DFT results

According to time-dependent r2SCAN, PbCaLi [P-6m2] has an energy loss at the strongest EEL peak by time-dependent density functional theory of 11.7 eV.